Computed values

CrGaInF$_{6}$ in C2; r2SCAN+U; total spin moment 4.00 μB/formula unit
Mn$_{3}$CoMgO$_{8}$ in R$\bar{3}$m; r2SCAN+U; total spin moment 6.00 μB/formula unit